First-principles data

With r2SCAN+D3(BJ), we obtain for AlSb (space group F-43m) a unit cell volume of 232.0 Å³, a number of atoms in the cell of 8 and a volume per atom of 29.00 Å³.
Calculations on anatase iridium oxide (space group No. 141) with MACE-MPA-0 (machine-learned potential) yield a cell volume of 154.3 Å³ and a number of formula units Z of 4.
With r2SCAN+rVV10, we obtain for MgZnSn2As4 (space group No. 82) a cell volume of 418.4 Å³ and a number of atoms in the cell of 16.
With LDA, we obtain for CuPdOSe (space group No. 8) a conventional cell volume (Z = 2) of 110.1 Å³.
Calculations on 2H-niobium diselenide with r2SCAN+rVV10 yield a volume of the conventional unit cell (6 atoms) of 134.9 Å³ and a volume per atom of 22.49 Å³.
Calculations on TlSbTe2 (space group R-3m) with r2SCAN+rVV10 yield a cell volume V (hexagonal axes, 12 atoms) of 399.5 Å³.
With LDA, we obtain for Ir8Ni (space group No. 139) a volume of the conventional unit cell (18 atoms) of 241.7 Å³.
Calculations on LaAl3 (space group R-3m) with PBEsol yield a unit cell volume (hexagonal axes) of 745.9 Å³ and a number of atoms in the cell of 36.
With TPSS, we obtain for L12 VPd3 a unit-cell volume of 57.91 Å³ and a number of atoms in the cell of 4.
Calculations on SrB2ZrS3O3 (space group No. 1) with r²SCAN yield a cell volume V (10 atoms) of 166.7 Å³.
With PBEsol, we obtain for K2SrTa2O7 (space group I4/mmm) a unit cell volume of 342.1 Å³ and a number of formula units Z of 2.
With r2SCAN+U, we obtain for Ag2ZnMnO4 (space group No. 10) a cell volume V of 96.32 Å³ and a number of atoms in the cell of 8.